r2SCAN gives K2BaThO4 in P2/m a distance to the next valence band of 0.20 eV.